First-principles data

r2SCAN+U gives ramsdellite MnO2 (Pnma) (at 600 K) a third- to second-order force ratio F3/F2 in percent at classical thermal displacements of 18, a four-phonon share of heat-carrying phonon scattering in per cent of 5 and a 100 × κC/(κP + κC) of 1.